Simulation summary

Formula; Symmetry; Theory; Remark; Mean linear thermal expansion coefficient at 300 K [10⁻⁶/K]
Mg3HgTe4; No. 215; r²SCAN; doubtful: two programs disagree under PBEsol; 5.761